At the r2SCAN level, orthorhombic Sr2TaO3N (#63) shows a conduction-band effective mass along c of 0.17 m_0 and an electron effective mass along [010] of 0.28 m_0.
At the r2SCAN+U level, rhombohedral cesium nickel uranium oxide Cs2NiU3O12 (#166) shows an in-plane (ab) electron effective mass of 34 m_0.
At the r2SCAN level, tetragonal AcOBr (actinium oxybromide) (#129) shows an in-plane (ab) electron effective mass of 0.43 m_0 and a conduction-band effective mass along c of 0.82 m_0.
According to r2SCAN+rVV10, triclinic PtC6N4H12Cl2 (#2) has an effective electron mass along a direction 11° from [010] of 2.7 m_0 and an effective mass of electrons at an angle of 7° to [10−1] of 12 m_0.
According to r2SCAN+rVV10, monoclinic BiMnSe2Cl (#12) has an electron effective mass along [010] of 0.21 m_0, an effective mass of electrons at an angle of 22° to [101] of 0.61 m_0 and an effective mass of electrons at an angle of 6° to [10−1] of 0.80 m_0.
According to r2SCAN, RbLiFeSe2 (I-4m2) has an in-plane (ab) electron effective mass of 11 m_0.
At the r2SCAN level, tetragonal sodium neptunium molybdenum oxide NaNpMo2O8 (#82) shows an in-plane (ab) electron effective mass of 1.4 m_0.
According to r2SCAN+U, perovskite sodium nickel fluoride has an electron effective mass along a of 4.9 m_0, an electron effective mass along [010] of 6.1 m_0 and a conduction-band effective mass along c of 6.4 m_0.
At the r2SCAN+rVV10 level, orthorhombic Rb5Nb2S4Cl9 (#71) shows an electron effective mass along a of 1.9 m_0.
At the r2SCAN+rVV10 level, monoclinic Pb3Se2Br2 (#12) shows an electron effective mass along [010] of 0.17 m_0, a CB effective mass me* at 11° from the a* direction of 0.28 m_0 and an effective electron mass at 11° to the c direction of 1.3 m_0.
At the r2SCAN+rVV10 level, triclinic C6H10NO5P (#2) shows an effective electron mass along a direction 12° from [010] of 2.5 m_0, a CB effective mass me* at 14° from the a* direction of 6.7 m_0 and a me* at 8° from the ab-plane normal of 18 m_0.
According to r2SCAN, monoclinic magnesium aluminum oxide Mg7Al22O40 (#8) has an electron effective mass along a of 0.41 m_0, an electron effective mass along [010] of 0.42 m_0 and an effective mass of electrons along the ab-plane normal of 8.2 m_0.
According to r2SCAN+U+rVV10, K4Ti4OI12 (Cm) has a CB effective mass me* at 14° from the a* direction of 24 m_0.
At the r2SCAN level, BaGaB4O8(OH)·H2O (C2/c) shows a me* at 5° from the ab-plane normal of 0.53 m_0, an electron effective mass along [010] of 0.57 m_0 and an electron effective mass along a direction 5° from [100] of 0.61 m_0.
According to r2SCAN+U, triclinic magnesium vanadium oxide MgV4O10 (#2) has an effective mass of electrons at an angle of 7° to [10−1] of 5.6 m_0 and an effective mass of electrons at an angle of 6° to [101] of 16 m_0.
At the r2SCAN+rVV10 level, monoclinic lithium lead gold selenide LiPbAuSe2 (#13) shows an effective electron mass at 3° to the c direction of 0.23 m_0, an electron effective mass along [010] of 0.32 m_0 and a CB effective mass me* at 3° from the a* direction of 0.49 m_0.
At the r2SCAN+rVV10 level, triclinic C16H18Cl2N2Pd (#2) shows an effective mass of electrons at an angle of 4° to [110] of 4.5 m_0 and an effective mass of electrons at an angle of 16° to [01−1] of 34 m_0.
At the r2SCAN+rVV10 level, trigonal lithium magnesium scandium bromide LiMgScBr6 (#163) shows an in-plane (ab) electron effective mass of 3.9 m_0 and a conduction-band effective mass along c of 44 m_0.
At the r2SCAN+U+rVV10 level, triclinic iron osmium chloride Fe2OsCl8 (#1) shows an effective electron mass at 3° to the c direction of 2.3 m_0, a CB effective mass me* at 5° from the a* direction of 6.7 m_0 and an electron effective mass m* along a direction tilted 7° from the reciprocal axis b* of 31 m_0.
According to r2SCAN+rVV10, orthorhombic Sn3O2F2 (#62) has an electron effective mass along [010] of 0.99 m_0, a conduction-band effective mass along c of 1.3 m_0 and an electron effective mass along a of 2.0 m_0.
According to r2SCAN+rVV10, C3H14FGe2InN2O7 (P-1) has an effective electron mass along a direction 4° from [010] of 0.50 m_0, an electron effective mass along a direction 2° from [100] of 0.60 m_0 and an effective mass of electrons along the ab-plane normal of 1.6 m_0.
According to r2SCAN, monoclinic KTlGeO4 (#11) has an electron effective mass along a of 0.35 m_0, an electron effective mass along [010] of 0.35 m_0 and an effective mass of electrons along the ab-plane normal of 0.77 m_0.
According to r2SCAN+rVV10, orthorhombic Cd4Te3S (#31) has a conduction-band effective mass along c of 0.11 m_0, an electron effective mass along [010] of 0.12 m_0 and an electron effective mass along a of 0.12 m_0.
According to r2SCAN+rVV10, hexagonal GdHCl2 (#194) has an in-plane (ab) electron effective mass of 42 m_0.